1. C30H14CuF8O4 (P-1): r2SCAN+rVV10 nearest neighbours (H–C) 1.08 Å, nearest neighbours (C–O) 1.27 Å, nearest neighbours (C–F) 1.34 Å, nearest neighbours (C–C) 1.38 Å, nearest neighbours (Cu–O) 1.90 Å
2. tricopper silicide (Cu3Si) (Pmmn, orthorhombic): r2SCAN nearest neighbours (Cu–Si) 2.50 Å, nearest neighbours (Cu–Cu) 2.51 Å
3. LiCoF4 (P21/c): r2SCAN+U nearest neighbours (Co–F) 1.83 Å, nearest neighbours (Li–F) 2.00 Å
4. SnTi2Zn2O7 (Cmc2_1, orthorhombic): r2SCAN nearest neighbours (Ti–O) 1.77 Å, nearest neighbours (Zn–O) 1.94 Å, nearest neighbours (Sn–O) 2.17 Å
5. Ag2Zn6Ga3 (P-1): r2SCAN nearest neighbours (Zn–Zn) 2.59 Å, nearest neighbours (Zn–Ga) 2.62 Å, nearest neighbours (Ag–Ga) 2.64 Å
6. BaAg6Cl12 (R-3): r2SCAN+rVV10 nearest neighbours (Ag–Cl) 2.48 Å, nearest neighbours (Ba–Cl) 3.22 Å
7. Ga2Zn8Ag (C2/m, monoclinic): r2SCAN nearest neighbours (Zn–Ga) 2.48 Å, nearest neighbours (Zn–Zn) 2.49 Å, nearest neighbours (Ag–Zn) 2.59 Å
8. V4Ag3O12 (P1, triclinic): r2SCAN nearest neighbours (V–O) 1.62 Å, nearest neighbours (Ag–O) 2.13 Å
9. Rh5CuGa6 (Immm): r2SCAN nearest neighbours (Cu–Ga) 2.58 Å, nearest neighbours (Rh–Ga) 2.58 Å
10. Ce2Co5B2 (P63/mmc): r2SCAN nearest neighbours (Co–B) 2.00 Å, nearest neighbours (Co–Co) 2.48 Å, nearest neighbours (Ce–Co) 2.84 Å
11. AlNi2Mg (P4/mmm, tetragonal): r2SCAN nearest neighbours (Ni–Al) 2.45 Å, nearest neighbours (Mg–Ni) 2.66 Å
12. BiAu2 (I4/mmm, tetragonal): r2SCAN nearest neighbours (Au–Au) 2.87 Å, nearest neighbours (Au–Bi) 3.14 Å
13. Cr3B7O13I boracite: r2SCAN+U nearest neighbours (B–O) 1.44 Å, nearest neighbours (Cr–O) 2.08 Å, nearest neighbours (Cr–I) 3.05 Å
14. Mg4Bi2N (I4/mmm): r2SCAN nearest neighbours (Mg–N) 2.13 Å, nearest neighbours (Mg–Bi) 3.02 Å
15. Pd3YAs2 (C2/m, monoclinic): r2SCAN nearest neighbours (Pd–As) 2.39 Å, nearest neighbours (Y–As) 3.05 Å, nearest neighbours (Y–Pd) 3.08 Å
16. Y3PdSi3 (C2/m): r2SCAN nearest neighbours (Si–Si) 2.45 Å, nearest neighbours (Pd–Si) 2.50 Å, nearest neighbours (Y–Si) 2.95 Å